DFT results

Mo$_{4}$Ru$_{5}$Al in P4/mmm / GGA-PBEsol / DOS within ~0.2 eV of E$_{F}$ 0.960 states/eV per atom